Calculated properties

Task: estimate the SOGGA11 result for AlGa2B2P5 (Cm).
Answer: unit cell volume (Z = 2) 327.2 Å³

Q: What does r2SCAN give for Lu2CN2O2 (P-3m1)?
A: The cell volume V (7 atoms) is 92.30 Å³ and the volume per atom is 13.19 Å³.